Calculations on AlNbTi [I4mm, No. 107] with PBEsol yield a unit cell volume (6 atoms) of 99.12 Å³.

Calculations on Al6N2P3As [P3m1, No. 156] with LDA yield a unit cell volume (12 atoms) of 202.5 Å³ and a volume per atom of 16.87 Å³.

With GFN1-xTB (tight binding), we obtain for B4P2AsSb [P3m1, No. 156] a unit cell volume (Z = 1) of 106.7 Å³.

With r2SCAN, we obtain for Al3Zn2Mg2Na3S10 [I-42d, No. 122] a unit cell volume (80 atoms) of 1757 Å³.

Calculations on PtBaGe3 [I4mm, No. 107] with r2SCAN yield a unit cell volume of 216.6 Å³, a number of formula units Z of 2 and a volume per atom of 21.66 Å³.

With r2SCAN+SOC, we obtain for Sc3PdGa2 [P4/mmm] a unit cell volume of 110.4 Å³ and a number of formula units Z of 1.

Calculations on ZrAgGe2 [P4/nmm] with HSE06 yield a unit cell volume (Z = 2) of 143.8 Å³.

Calculations on Au2TiAl [Fm-3m] with PET-OMat-S (machine-learned potential) yield a unit cell volume of 269.6 Å³, a number of atoms in the cell of 16 and a volume per atom of 16.85 Å³.

With r2SCAN, we obtain for BiLaSb4 [C2/m, No. 12] a unit cell volume of 1544 Å³, a number of formula units Z of 8 and a volume per atom of 32.16 Å³.

Calculations on zinc-blende SiGe [F-43m] with PBE yield a unit cell volume of 175.7 Å³ and a number of atoms in the cell of 8.

Calculations on NaKHI [P4mm, No. 99] with revPBE yield a unit cell volume of 140.8 Å³ and a number of atoms in the cell of 4.

With PET-OMAD-S (machine-learned potential), we obtain for HfCs2Cl4Br2 [C2/m, No. 12] a unit cell volume (Z = 2) of 569.7 Å³.

With r2SCAN+D3(BJ), we obtain for W2Nb2SSe7 [P3m1, No. 156] a unit cell volume of 251.0 Å³ and a number of atoms in the cell of 12.

With r2SCAN, we obtain for GeNbF6 [Fm-3m, No. 225] a unit cell volume of 596.9 Å³ and a number of atoms in the cell of 32.

With LDA, we obtain for Mg3SSe2 [P-3m1] a unit cell volume of 115.0 Å³ and a number of formula units Z of 1.

With r2SCAN, we obtain for YIn(BO3)2 [R-3] a unit cell volume (hexagonal axes) of 335.4 Å³ and a number of formula units Z of 3.

Calculations on Ge2TeCl2 [P-3m1] with r2SCAN+rVV10 yield a unit cell volume (5 atoms) of 129.4 Å³.

With PBEsol, we obtain for CoSc4C2O [P6_3/mmc, No. 194] a unit cell volume (16 atoms) of 209.0 Å³.

With PET-OMat-S (machine-learned potential), we obtain for In2Cu2CoNi [P-6m2, No. 187] a unit cell volume of 87.60 Å³, a number of atoms in the cell of 6 and a volume per atom of 14.60 Å³.

With HSE06, we obtain for InZnMo4C2 [P-6m2, No. 187] a unit cell volume of 109.9 Å³, a number of formula units Z of 1 and a volume per atom of 13.73 Å³.

With r2SCAN, we obtain for Sn5In2V3 [Amm2, No. 38] a unit cell volume (Z = 16) of 3541 Å³.

With PET-MAD-S 1.6+D3(BJ) (machine-learned potential), we obtain for Zn3P2 [Ia-3, No. 206] a unit cell volume of 1429 Å³ and a number of atoms in the cell of 80.

With MACE-MPA-0 (machine-learned potential), we obtain for VMn2O4 [C2/m, No. 12] (remark: not the ground state) a unit cell volume (Z = 2) of 182.6 Å³ and a volume per atom of 13.04 Å³.

With r2SCAN+U, we obtain for Mg3Mn2O8 [Cmce] a unit cell volume (Z = 4) of 560.0 Å³.